{"compound": "W2Pt", "space_group": "I4/mcm, #140", "method": "EAM (force field)", "unit cell volume [Å³]": 191.4, "number of formula units Z": 4}
{"compound": "Sc8N5", "space_group": "R-3m, #166", "method": "r2SCAN+rVV10", "unit cell volume (hexagonal axes) [Å³]": 563.5, "number of formula units Z": 3}
{"compound": "Cr3Si", "space_group": "Fm-3m, #225", "method": "DFT-LDA", "unit cell volume (16 atoms) [Å³]": 173.8}
{"compound": "Cd3N2", "space_group": "R-3c", "method": "r2SCAN meta-GGA", "unit cell volume (hexagonal axes) [Å³]": 473.4, "number of atoms in the cell": 30}
{"compound": "Na6NBi", "space_group": "P-6m2", "method": "DFT (PBEsol)", "unit cell volume (Z = 1) [Å³]": 192.8, "volume per atom [Å³]": 24.10}
{"compound": "Ca3Cd(O2)4", "space_group": "P2, #3", "method": "r2SCAN meta-GGA", "unit cell volume [Å³]": 146.8, "number of atoms in the cell": 12}
{"compound": "B2 ZrPt", "method": "PW91", "unit cell volume [Å³]": 37.89, "number of formula units Z": 1}
{"compound": "Rb4CsH5", "space_group": "R-3m, #166", "method": "DFT (PBEsol)", "unit cell volume (hexagonal axes) [Å³]": 807.1, "number of formula units Z": 3, "volume per atom [Å³]": 26.90}
{"compound": "BaCu2Te2", "space_group": "Pnma", "method": "r2SCAN meta-GGA", "unit cell volume (Z = 4) [Å³]": 517.2, "volume per atom [Å³]": 25.86}
{"compound": "In3SbSe2", "space_group": "I4/mmm", "method": "DFT-LDA", "unit cell volume [Å³]": 298.4, "number of formula units Z": 2}
{"compound": "Cd2SeTe", "space_group": "P-4m2", "method": "MS2", "unit cell volume [Å³]": 125.1, "number of formula units Z": 1, "volume per atom [Å³]": 31.27}
{"compound": "BaTeS3", "space_group": "Pnma, #62", "method": "PET-MAD-S 1.6 (machine-learned potential)", "unit cell volume (20 atoms) [Å³]": 574.6, "volume per atom [Å³]": 28.73}